Calculated properties

PET-OMat-S+D3(BJ) (machine-learned potential) gives low cristobalite (SiO2) a volume of the unit cell (Z = 4) of 167.1 Å³.